Calculated properties

## amorphous Si66Zr19La15 oxynitride with 35% N
r2SCAN+rVV10 results
remark: a learned potential made the glass
vibrational entropy at 300 K: 1.84 k_B per atom
zero-point energy: 92.3 meV/atom

## Co2Pt4AuCu in P4mm, +3% biaxial strain in the (110) plane
PBEsol+DMFT results
electronic heat capacity coefficient γ: 120.40 mJ/(mol K²)

## Cu3Al2 in R-3m
DFT-r2SCAN results
energy above hull: 39 meV/atom
cohesive energy: 3.97 eV/atom
states at Fermi level: 0.16 per eV per atom
unenhanced Sommerfeld coefficient: 1.90 mJ/(mol K²)
density: 6.45 g/cm³
experiment: Cu3Al2 (δ): density 6.25 g/cm³

## MoSn2S6 in R-3
PBEsol+DMFT results
electronic heat capacity coefficient γ: 5.931 mJ/(mol K²)

## MnNi2Pt6 in C2/m
DFT-r2SCAN results
energy above hull: 45 meV/atom
cohesive energy: 5.43 eV/atom
states at Fermi level: 0.66 per eV per atom
unenhanced Sommerfeld coefficient: 14.04 mJ/(mol K²)
density: 17.36 g/cm³
formation energy with spin-orbit coupling: -0.241 eV/atom

## CuAlSTe in I2_12_12_1
DFT-r2SCAN results
lowest optical phonon at the zone centre (negative if imaginary): 56.76 cm⁻¹
mean linear thermal expansion coefficient at 300 K: 9.478 10⁻⁶/K
mean Grüneisen parameter at 300 K: 1.147
heat capacity at constant pressure at 300 K: 91.72 J/(mol K)
entropy at 298.15 K: 131.00 J/(mol K)

## rock-salt VC in Fm-3m
PBEsol+DMFT at 600 K with a fixed double counting results
magnetic ions' share of the states at the poorer edge of the gap by DMFT, taken as 0 if there is no gap or a wide band sets it: 0.00 %
electronic heat capacity coefficient by DMFT: 3.14 mJ/(mol K²)
experiment: Sommerfeld coefficient 3.14 mJ/(mol K²) (nearly stoichiometric composition)

## Ni3Cu2Zn3 in Immm
PBEsol+DMFT results
electronic heat capacity coefficient γ: 9.232 mJ/(mol K²)

## Tl2PaSn2S6 in C2/m
r2SCAN+rVV10 results
energy above hull: 51 meV/atom
cohesive energy: 4.23 eV/atom
states at Fermi level: 0.47 per eV per atom
unenhanced Sommerfeld coefficient: 12.1 mJ/(mol K²)
density: 5.77 g/cm³
formation energy with spin-orbit coupling: -0.841 eV/atom

## Nb6Fe7 in R-3m
PBEsol+DMFT results
electronic heat capacity coefficient γ: 89.22 mJ/(mol K²)

## ZnF3 in Pm-3m
DFT-r2SCAN results
energy above hull: 117 meV/atom
cohesive energy: 2.87 eV/atom
states at Fermi level: 0.37 per eV per atom
unenhanced Sommerfeld coefficient: 3.52 mJ/(mol K²)
density: 3.72 g/cm³

## AgPdCrO4 in Imma
r2SCAN+U results
isochoric heat capacity (50 K): 22.4 J/(mol K)
isochoric heat capacity (100 K): 50.4 J/(mol K)
isochoric heat capacity (200 K): 102.2 J/(mol K)
isochoric heat capacity (298 K): 133.0 J/(mol K)
isochoric heat capacity (600 K): 162.4 J/(mol K)
isochoric heat capacity (1000 K): 170.1 J/(mol K)

## YRuSn2 in Cmcm
DFT-r2SCAN results
energy above hull: 0.0 meV/atom
cohesive energy: 4.79 eV/atom
states at Fermi level: 0.38 per eV per atom
unenhanced Sommerfeld coefficient: 3.56 mJ/(mol K²)
density: 8.20 g/cm³
formation energy with spin-orbit coupling: -0.559 eV/atom

## Sc5HfPt6 in Immm
DFT-r2SCAN results
energy above hull: 42 meV/atom
cohesive energy: 6.31 eV/atom
states at Fermi level: 0.65 per eV per atom
unenhanced Sommerfeld coefficient: 18.5 mJ/(mol K²)
density: 12.17 g/cm³
formation energy with spin-orbit coupling: -1.239 eV/atom

## B19 TiPt, +3% [001] uniaxial strain
PBEsol+DMFT results
electronic heat capacity coefficient γ: 5.602 mJ/(mol K²)

## Nb6Zn7 in R-3m
DFT-r2SCAN results
isochoric heat capacity (50 K): 70 J/(mol K)
isochoric heat capacity (100 K): 198 J/(mol K)
isochoric heat capacity (200 K): 283 J/(mol K)
isochoric heat capacity (298 K): 304 J/(mol K)
isochoric heat capacity (600 K): 320 J/(mol K)
isochoric heat capacity (1000 K): 322 J/(mol K)